Calculated properties

r2SCAN run on Ti2W [I4/mmm, #139], +3% biaxial strain in (001), no Poisson relaxation finished: mean distance to the nearest neighbour = 2.754 Å, shortest distance from Ti to its first shell of neighbours = 2.754 Å, longest distance from Ti to its first shell of neighbours = 3.344 Å